Calculated properties

Calculations on triclinic Na₂HgCd₃Te₅ in P1̄ (temperature: 300) with Boltzmann equation in r2SCAN yield a mean ratio of phonon line width to phonon frequency at room temperature (DFT-BTE, r2SCAN) of 11.25 %.